Computed values

- Sr₃Ge₂B₆O₁₆ in P-1, no. 2: r2SCAN+rVV10 unit cell volume (Z = 1) 291.3 Å³
- CsRbO in F-43m, no. 216: HSE06 hybrid DFT unit cell volume 341.3 Å³, number of formula units Z 4
- WMo₃N₄ in P-3m1, no. 164: N12 unit cell volume 78.30 Å³, number of atoms in the cell 8
- SrTeS₃ in Pna2₁, no. 33: r2SCAN+rVV10 unit cell volume 533.6 Å³, number of atoms in the cell 20
- AgGaB₄S₈ in C2, no. 5: r2SCAN meta-GGA unit cell volume 454.2 Å³, number of formula units Z 2
- LiBaSb in P63/mmc: r2SCAN+rVV10 unit cell volume (6 atoms) 189.7 Å³
- Cr₃Ga in Pm-3n, no. 223: SevenNet-l3i5 (machine-learned potential) unit cell volume (8 atoms) 97.09 Å³
- Tl₃TaS₄ in I-43m, no. 217: r2SCANh unit cell volume 465.3 Å³, number of atoms in the cell 16
- ZnS in P42/mnm: DFT (PBEsol) unit cell volume 162.2 Å³, number of formula units Z 4
- RuOs3GeSn3 in P1: MACE-MPA-0 (machine-learned potential) unit cell volume (Z = 1) 134.0 Å³
- ZrPdGe in P-62m, no. 189: AM05 unit cell volume (Z = 3) 151.1 Å³
- La₂NbO₄ in I-42m, no. 121: r2SCAN meta-GGA unit cell volume (Z = 8) 925.7 Å³
- Dy₁₀TiSi₉O₃₄ in Cm, no. 8: r2SCAN meta-GGA unit cell volume 1435 Å³, number of formula units Z 2
- LiZnSH in R-3m: MS0 unit cell volume (hexagonal axes, 24 atoms) 348.9 Å³
- Cs₃TaSe₄ in I-42m, no. 121: DFT-LDA unit cell volume 742.2 Å³, number of formula units Z 2
- sulvanite Cu₃NbS₄ in P-43m, no. 215: DFT (PBEsol) unit cell volume (Z = 1) 159.4 Å³, volume per atom 19.93 Å³
- GaBNP in P3m1: DFT-LDA unit cell volume (4 atoms) 46.55 Å³
- In₅As₄Sb in I-4, no. 82: MACE-MPA-0 (machine-learned potential) unit cell volume 618.3 Å³, number of formula units Z 2
- NbWAl in Imma, no. 74: PET-OMat-S (machine-learned potential) unit cell volume 201.1 Å³, number of atoms in the cell 12
- Mg₃Au₄Al₂ in C2/m, no. 12: r2SCAN meta-GGA unit cell volume 320.9 Å³, number of atoms in the cell 18, volume per atom 17.83 Å³
- In₂SnTe in I-42d, no. 122: r2SCAN meta-GGA unit cell volume (Z = 4) 584.9 Å³, volume per atom 36.56 Å³
- BaMgAu2Ga in I-4m2: AM05 unit cell volume (Z = 2) 233.8 Å³
- NdNiSi₃ in I4mm, no. 107: SevenNet-0 (machine-learned potential) unit cell volume (Z = 2) 165.2 Å³
- Zr₃Rh₂PdAlIn₂ in Amm2, no. 38: PET-OMAD-S (machine-learned potential) unit cell volume 325.9 Å³, number of atoms in the cell 18, volume per atom 18.11 Å³
- Sr₈As₅I in I-4, no. 82: r2SCAN+rVV10 unit cell volume 862.4 Å³, number of formula units Z 2, volume per atom 30.80 Å³
- In2Al4N3Sb3 in P3m1: rVV10 unit cell volume 236.8 Å³, number of atoms in the cell 12
- Fe₃Ge₂ in R-3m, no. 166: r2SCAN meta-GGA unit cell volume (hexagonal axes) 414.0 Å³, number of atoms in the cell 30
- In₂SbPS₆ in Pmn2₁, no. 31: DFT (PBEsol) unit cell volume (Z = 2) 457.1 Å³
- HgCdSe₂ in P3m1, no. 156: SevenNet-0+D3(BJ) (machine-learned potential) unit cell volume 116.9 Å³, number of formula units Z 1
- WMoS₄ in P-6m2, no. 187: DFT-LDA unit cell volume 102.7 Å³, number of formula units Z 1
- GeC in R3m, no. 160: r2SCAN meta-GGA unit cell volume (hexagonal axes, 48 atoms) 572.7 Å³
- La₄RuIr in Cmmm, no. 65: r2SCAN+SOC unit cell volume (Z = 2) 395.1 Å³